First-principles data

r²SCAN+rVV10 with HSE06 band edges gives a film of cubic AlP(111)A on rhombohedral InSe(0001) a valence offset (film less substrate) of -1.21 eV and a conduction offset (film less substrate) of -0.07 eV.

r²SCAN+rVV10 with HSE06 band edges predicts that a film of cubic Si(111) on trigonal BiPO4(0001) has a valence offset (film less substrate) of 2.36 eV.

r²SCAN+rVV10 with HSE06 band edges gives Pnma Sr2Ge(100) on R-3m B(01-12) a valence offset (film less substrate) of 0.08 eV and a conduction offset (film less substrate) of -1.19 eV.

r²SCAN+rVV10 with HSE06 band edges predicts that a film of monoclinic As2Se3(010) on cubic PbSe(110) has a valence offset (film less substrate) of -1.17 eV.

r²SCAN+rVV10 with HSE06 band edges gives Pnma PrScO3(100) on Fd-3m ZnAl2O4(110) (remark: 4f levels left out) a valence offset (film less substrate) of 0.00 eV and a conduction offset (film less substrate) of 0.02 eV.

r²SCAN+rVV10 with HSE06 band edges predicts that Pm-3m Ca3BiN(110) on Pbam PbZrO3(100) has a valence offset (film less substrate) of 2.73 eV.

r²SCAN+rVV10 with HSE06 band edges predicts that a film of orthorhombic GeSe(100) on tetragonal Cu2CdGeTe4(110) has a valence offset (film less substrate) of -0.232 eV and a conduction offset (film less substrate) of 0.574 eV.

r²SCAN+rVV10 with HSE06 band edges gives a film of cubic SrF2(111) on tetragonal Ba2ZrO4(001) a valence offset (film less substrate) of -4.05 eV and a conduction offset (film less substrate) of 0.414 eV.

r²SCAN+rVV10 with HSE06 band edges gives I41/amd Mg2NF(001) on P-3m1 Nd2O2Se(0001) (remark: 4f levels left out) a valence offset (film less substrate) of 0.03 eV and a conduction offset (film less substrate) of 0.72 eV.

r²SCAN+rVV10 with HSE06 band edges gives a film of rhombohedral MoS2(0001) on rhombohedral GeTe(11-20) a valence offset (film less substrate) of -0.695 eV and a conduction offset (film less substrate) of 0.0104 eV.

r²SCAN+rVV10 with HSE06 band edges predicts that a film of rhombohedral NaScO2(0001) on cubic K2S(111) has a valence offset (film less substrate) of -0.38 eV and a conduction offset (film less substrate) of 2.05 eV.

r²SCAN+rVV10 with HSE06 band edges gives a film of cubic BaO(100) on monoclinic Ba3As14(010) a valence offset (film less substrate) of -0.150 eV and a conduction offset (film less substrate) of 1.32 eV.

r²SCAN+rVV10 with HSE06 band edges predicts that a film of tetragonal MgGeP2(110) on GaSe(0001) [P-6m2] has a valence offset (film less substrate) of -0.20 eV and a conduction offset (film less substrate) of 0.11 eV.

r²SCAN+rVV10 with HSE06 band edges predicts that a film of cubic CuBr(100) on monoclinic ZnAs2(100) has a valence offset (film less substrate) of -0.388 eV and a conduction offset (film less substrate) of 0.919 eV.

r²SCAN+rVV10 with HSE06 band edges predicts that Pnma Sb2S3(100) on Cmce P(010) has a valence offset (film less substrate) of -1.22 eV and a conduction offset (film less substrate) of 0.17 eV.

r²SCAN+rVV10 with HSE06 band edges predicts that a film of trigonal ZrSe2(0001) on orthorhombic Sr2GeSe4(010) has a valence offset (film less substrate) of -0.35 eV and a conduction offset (film less substrate) of -2.13 eV.

r²SCAN+rVV10 with HSE06 band edges predicts that a film of cubic BaO(100) on cubic KCl(100) has a valence offset (film less substrate) of 3.02 eV and a conduction offset (film less substrate) of -0.343 eV.

r²SCAN+rVV10 with HSE06 band edges predicts that I4/mmm Ba2SnO4(001) on P63mc CdSe(10-10) has a valence offset (film less substrate) of -1.23 eV and a conduction offset (film less substrate) of 1.73 eV.

r²SCAN+rVV10 with HSE06 band edges predicts that R-3m KBiS2(10-14) on P-3m1 BaMg2P2(10-11) has a valence offset (film less substrate) of -0.996 eV and a conduction offset (film less substrate) of -1.06 eV.

HSE06 gives a film of cubic GaAs(110) on tetragonal MgSiAs2(110), coincidence cell 2 (remark: this method missed its lab check) a valence offset (film less substrate) of 0.51 eV and a conduction offset (film less substrate) of 0.09 eV.

r²SCAN+rVV10 with HSE06 band edges gives a film of tetragonal Ba2ZrS4(110) on rhombohedral KTbS2(0001) (remark: 4f levels left out) a valence offset (film less substrate) of -1.43 eV and a conduction offset (film less substrate) of -3.20 eV.

r²SCAN+rVV10 with HSE06 band edges predicts that I4/mmm Ca4P2O(001) on Fm-3m SrO(100) has a valence offset (film less substrate) of 2.37 eV and a conduction offset (film less substrate) of -0.369 eV.

r²SCAN+rVV10 with HSE06 band edges gives a film of tetragonal InGaP2(001) [zincblende (100)] on orthorhombic BaNb2O6(021) a valence offset (film less substrate) of 3.86 eV and a conduction offset (film less substrate) of 1.30 eV.

r²SCAN+rVV10 with HSE06 band edges gives a film of hexagonal BeO(11-20) on cubic InSb(110) a valence offset (film less substrate) of -4.01 eV and a conduction offset (film less substrate) of 5.37 eV.

r²SCAN+rVV10 with HSE06 band edges predicts that a film of cubic ZnSe(110) on orthorhombic Sr3SiO(100) has a valence offset (film less substrate) of -1.81 eV and a conduction offset (film less substrate) of -0.155 eV.

r²SCAN+rVV10 with HSE06 band edges predicts that a film of cubic AlSb(110) on rhombohedral Ga7Te10(01-12) has a valence offset (film less substrate) of 0.303 eV and a conduction offset (film less substrate) of 0.369 eV.

r²SCAN+rVV10 with HSE06 band edges predicts that a film of cubic BP(100) on orthorhombic SrIn2O4(001) has a valence offset (film less substrate) of 2.89 eV and a conduction offset (film less substrate) of 1.35 eV.

r²SCAN+rVV10 with HSE06 band edges gives a film of cubic SrF2(111) on orthorhombic SrCaSi(001) a valence offset (film less substrate) of -7.10 eV and a conduction offset (film less substrate) of 1.13 eV.

r²SCAN+rVV10 with HSE06 band edges gives Fm-3m SrO(100) on Fm-3m HfO2(110), fit 3 a valence offset (film less substrate) of -0.530 eV and a conduction offset (film less substrate) of -1.19 eV.

r²SCAN+rVV10 with HSE06 band edges gives P3121 Te(10-10) on P212121 BaSiO3(001) a valence offset (film less substrate) of 2.19 eV and a conduction offset (film less substrate) of -3.86 eV.

r²SCAN+rVV10 with HSE06 band edges predicts that P42/mnm MgSb2O6(100) on P4/nmm ThOS(001) has a valence offset (film less substrate) of -1.93 eV and a conduction offset (film less substrate) of -0.50 eV.

r²SCAN+rVV10 with HSE06 band edges gives a film of trigonal MgCl2(0001) on rhombohedral RbSmO2(0001) (remark: 4f levels left out) a valence offset (film less substrate) of -6.33 eV and a conduction offset (film less substrate) of -4.21 eV.